With r²SCAN+rVV10, we obtain for Na$_{2}$PtBr$_{4}$ (space group No. 139) an electric field gradient V$_{zz}$ at Na of 0.006 ×10²¹ V/m², an electric field gradient asymmetry η at the sodium nucleus of 0.00, a magnitude of the Na quadrupole coupling constant of 0.014 MHz, a frequency of the uppermost Na NQR line of 0.007 MHz, an electric field gradient V$_{zz}$ at Br of 37.5 ×10²¹ V/m² and an electric field gradient asymmetry η at the bromine nucleus of 0.05.

Calculations on TaIr (space group P21/m) with r2SCAN yield an electric field gradient V$_{zz}$ at Ta of 5.71 ×10²¹ V/m², a magnitude of the Ta quadrupole coupling constant of 437 MHz and a frequency of the uppermost Ta NQR line of 88.6 MHz.

With r2SCAN, we obtain for Ca$_{3}$BiO$_{6}$ (space group No. 148) an electric field gradient V$_{zz}$ at Ca of -1.77 ×10²¹ V/m², an electric field gradient asymmetry η at the calcium nucleus of 0.25, a magnitude of the Ca quadrupole coupling constant of 1.75 MHz and a frequency of the uppermost Ca NQR line of 0.372 MHz.

Calculations on Ca$_{3}$Ni$_{2}$As$_{4}$ (space group No. 12) with r2SCAN yield an electric field gradient V$_{zz}$ at Ni of 1.74 ×10²¹ V/m², an electric field gradient asymmetry η at the nickel nucleus of 0.60, a magnitude of the Ni quadrupole coupling constant of 6.81 MHz and a frequency of the uppermost Ni NQR line of 3.60 MHz.

With r2SCAN, we obtain for BiTa$_{7}$O$_{19}$ (space group No. 182) an electric field gradient V$_{zz}$ at Bi of 10.6 ×10²¹ V/m², an electric field gradient asymmetry η at the bismuth nucleus of 0.00, a magnitude of the Bi quadrupole coupling constant of 108 MHz and a frequency of the uppermost Bi NQR line of 17.9 MHz.

With r2SCAN, we obtain for BaCu2Zn9 (space group I41/amd) an electric field gradient V$_{zz}$ at Ba of -0.59 ×10²¹ V/m², an electric field gradient asymmetry η at the barium nucleus of 0.00, a magnitude of the Ba quadrupole coupling constant of 3.34 MHz, a frequency of the uppermost Ba NQR line of 1.67 MHz, an electric field gradient V$_{zz}$ at Cu of 2.39 ×10²¹ V/m² and an electric field gradient asymmetry η at the copper nucleus of 0.46.

With r²SCAN+rVV10, we obtain for C$_{21}$H$_{14}$ClFO$_{2}$ (space group No. 2) an electric field gradient V$_{zz}$ at Cl of 34.7 ×10²¹ V/m², an electric field gradient asymmetry η at the chlorine nucleus of 0.17, a magnitude of the Cl quadrupole coupling constant of 68.5 MHz, a frequency of the uppermost Cl NQR line of 34.4 MHz, an electric field gradient V$_{zz}$ at F of 27.5 ×10²¹ V/m² and an electric field gradient asymmetry η at the fluorine nucleus of 0.20.

With r2SCAN, we obtain for Sm$_{3}$Cu$_{3}$Sb$_{4}$ (space group No. 220) an electric field gradient V$_{zz}$ at Cu of 0.074 ×10²¹ V/m², an electric field gradient asymmetry η at the copper nucleus of 0.00, a magnitude of the Cu quadrupole coupling constant of 0.394 MHz, a frequency of the uppermost Cu NQR line of 0.197 MHz, an electric field gradient V$_{zz}$ at Sb of -17.3 ×10²¹ V/m² and an electric field gradient asymmetry η at the antimony nucleus of 0.00.

With r2SCAN, we obtain for Sc$_{4}$NS$_{2}$ (space group No. 65) an electric field gradient V$_{zz}$ at N of -1.18 ×10²¹ V/m², an electric field gradient asymmetry η at the nitrogen nucleus of 0.52, a magnitude of the N quadrupole coupling constant of 0.583 MHz, a frequency of the uppermost N NQR line of 0.513 MHz, an electric field gradient V$_{zz}$ at S of 0.42 ×10²¹ V/m² and an electric field gradient asymmetry η at the sulfur nucleus of 0.06.

With r2SCAN, we obtain for Na$_{3}$PO$_{3}$Se (space group No. 161) an electric field gradient V$_{zz}$ at O of 8.10 ×10²¹ V/m², an electric field gradient asymmetry η at the oxygen nucleus of 0.04, a magnitude of the O quadrupole coupling constant of 5.01 MHz, a frequency of the uppermost O NQR line of 1.50 MHz, an electric field gradient V$_{zz}$ at Se of 34.7 ×10²¹ V/m² and an electric field gradient asymmetry η at the selenium nucleus of 0.00.

With r²SCAN+rVV10, we obtain for Ag$_{3}$ZrCl$_{7}$ (space group No. 8) an electric field gradient V$_{zz}$ at Zr of 1.71 ×10²¹ V/m², an electric field gradient asymmetry η at the zirconium nucleus of 0.04, a magnitude of the Zr quadrupole coupling constant of 7.26 MHz and a frequency of the uppermost Zr NQR line of 2.18 MHz.

With r2SCAN, we obtain for ordered LiMg$_{0.5}$Hg$_{0.5}$F$_{4}$ (space group No. 65) an electric field gradient V$_{zz}$ at Li of 0.076 ×10²¹ V/m², a magnitude of the Li quadrupole coupling constant of 0.074 MHz, a frequency of the uppermost Li NQR line of 0.038 MHz, an electric field gradient V$_{zz}$ at Mg of -2.59 ×10²¹ V/m² and an electric field gradient asymmetry η at the magnesium nucleus of 0.42.

With r2SCAN, we obtain for FrRu(SO4)2 (space group No. 12) an electric field gradient V$_{zz}$ at S of -2.39 ×10²¹ V/m², an electric field gradient asymmetry η at the sulfur nucleus of 0.11, a magnitude of the S quadrupole coupling constant of 4.01 MHz and a frequency of the uppermost S NQR line of 2.01 MHz.

With r2SCAN, we obtain for ordered SrMg$_{0.8}$Zn$_{0.2}$ (space group No. 123) an electric field gradient V$_{zz}$ at Zn of -0.07 ×10²¹ V/m², an electric field gradient asymmetry η at the zinc nucleus of 0.00, a magnitude of the Zn quadrupole coupling constant of 0.204 MHz and a frequency of the uppermost Zn NQR line of 0.061 MHz.

Calculations on Y$_{6}$CoI$_{10}$ (space group No. 2) with r²SCAN+rVV10 yield an electric field gradient V$_{zz}$ at Co of 10.1 ×10²¹ V/m², an electric field gradient asymmetry η at the cobalt nucleus of 0.04, a magnitude of the Co quadrupole coupling constant of 103 MHz and a frequency of the uppermost Co NQR line of 22.0 MHz.

Calculations on LaSb$_{5}$O$_{12}$ (space group No. 166) with r2SCAN yield an electric field gradient V$_{zz}$ at La of 0.40 ×10²¹ V/m², an electric field gradient asymmetry η at the lanthanum nucleus of 0.00, a magnitude of the La quadrupole coupling constant of 1.97 MHz and a frequency of the uppermost La NQR line of 0.422 MHz.